Q: What does r2SCAN give for ScPdAl2 (Cmcm)?
A: The formation energy is -0.81 eV/atom.

Task: estimate the r2SCAN result for Na3Li3HgCl8 (R-3m).
Answer: formation energy -1.81 eV/atom